{"compound": "KYSnS4", "space_group": "P2_1, monoclinic", "method": "HSEsol", "magnetic moment [μB per formula unit]": 0.00}